First-principles data

Task: estimate the r2SCAN+rVV10 result for Sn4AsSe7 [Cm].
Answer: volume 26.1 Å³/atom

Q: What does r2SCAN+rVV10 give for Ag2Ge3Br8 [C2/m]?
A: The electron effective mass is 0.44 m_e.